At the r²SCAN+rVV10 with HSE06 band edges level, P4/nmm AgLaOS(001) grown on I4/mmm CaO2(001) shows a valence band offset ΔEv (positive if lower in CaO2) of 2.01 eV and a conduction band offset ΔEc (positive if lower in CaO2) of -0.703 eV.

At the DFT-HSE06 level, P-4m2 InGaSb2(112) [zincblende (110)] grown on I-42d AgGaTe2(110), lattice match 2 (remark: not checked against measurements) shows a valence band offset ΔEv (positive if lower in AgGaTe2) of 0.60 eV and a conduction band offset ΔEc (positive if lower in AgGaTe2) of -0.36 eV.

At the r²SCAN+rVV10 with HSE06 band edges level, Ibam SiS2(110) grown on I4/mmm Bi2O2Se(103) shows a valence band offset ΔEv (positive if lower in Bi2O2Se) of -1.56 eV and a conduction band offset ΔEc (positive if lower in Bi2O2Se) of 1.37 eV.

At the r²SCAN+rVV10 with HSE06 band edges level, P-3m1 CaCd2P2(0001) on P-3m1 BaMg2Sb2(0001) shows a valence band offset ΔEv (positive if lower in BaMg2Sb2) of -0.162 eV and a conduction band offset ΔEc (positive if lower in BaMg2Sb2) of 0.290 eV.

According to r²SCAN+rVV10 with HSE06 band edges, Pm-3m SrTiO3(100) grown on Fdd2 Au2O3(010), lattice match 3 has a valence band offset ΔEv (positive if lower in Au2O3) of -0.321 eV and a conduction band offset ΔEc (positive if lower in Au2O3) of 0.514 eV.

At the r²SCAN+rVV10 with HSE06 band edges level, R-3 ZnGeO3(0001) grown on R-3m MgAl2Se4(0001) shows a valence band offset ΔEv (positive if lower in MgAl2Se4) of -2.13 eV and a conduction band offset ΔEc (positive if lower in MgAl2Se4) of 0.371 eV.

According to r²SCAN+rVV10 with HSE06 band edges, P-43m Cu3VSe4(110) grown on P63/mmc WS2(0001) has a valence band offset ΔEv (positive if lower in WS2) of 0.772 eV and a conduction band offset ΔEc (positive if lower in WS2) of 0.965 eV.

At the r²SCAN+rVV10 with HSE06 band edges level, R3m BaTiO3(11-20) grown on Fd-3m La2Zr2O7(110) shows a valence band offset ΔEv (positive if lower in La2Zr2O7) of -0.11 eV and a conduction band offset ΔEc (positive if lower in La2Zr2O7) of -1.99 eV.

At the r²SCAN+rVV10 with HSE06 band edges level, Pnma CaTiO3(001) on F-43m BP(110) shows a valence band offset ΔEv (positive if lower in BP) of -3.37 eV and a conduction band offset ΔEc (positive if lower in BP) of -1.39 eV.

According to r²SCAN+rVV10 with HSE06 band edges, R3c BiFeO3(11-20) grown on P-4m2 Si3Ge(112) [diamond structure (110)] has a valence band offset ΔEv (positive if lower in Si3Ge) of -2.37 eV and a conduction band offset ΔEc (positive if lower in Si3Ge) of 0.18 eV.

At the r²SCAN+rVV10 with HSE06 band edges level, P42/mnm GeO2(110) grown on R-3m RbLaO2(0001) shows a valence band offset ΔEv (positive if lower in RbLaO2) of -3.24 eV and a conduction band offset ΔEc (positive if lower in RbLaO2) of -4.23 eV.

At the r²SCAN+rVV10 with HSE06 band edges level, P-3m1 BaMg2Bi2(0001) grown on P63/mmc BN(0001) shows a valence band offset ΔEv (positive if lower in BN) of 3.51 eV and a conduction band offset ΔEc (positive if lower in BN) of -1.43 eV.

According to r²SCAN+rVV10, I-42d CdSnP2(110) on I-42d CdGeAs2(110) (remark: not checked against measurements) has a valence band offset ΔEv (positive if lower in CdGeAs2) of -0.32 eV and a conduction band offset ΔEc (positive if lower in CdGeAs2) of 0.40 eV.

At the r²SCAN+rVV10 with HSE06 band edges level, Pm-3m KZnF3(110) grown on Pnma La2TiO5(001), lattice match 2 shows a valence band offset ΔEv (positive if lower in La2TiO5) of -1.79 eV and a conduction band offset ΔEc (positive if lower in La2TiO5) of -0.507 eV.

At the r²SCAN+rVV10 with HSE06 band edges level, Pmn21 Ag3PS4(010) grown on I4/mcm RbN3(100) shows a valence band offset ΔEv (positive if lower in RbN3) of 1.24 eV and a conduction band offset ΔEc (positive if lower in RbN3) of -2.02 eV.

According to r²SCAN+rVV10 with HSE06 band edges, P43212 ZnP2(001) on F-43m ZnTe(110) has a valence band offset ΔEv (positive if lower in ZnTe) of -0.21 eV and a conduction band offset ΔEc (positive if lower in ZnTe) of -0.12 eV.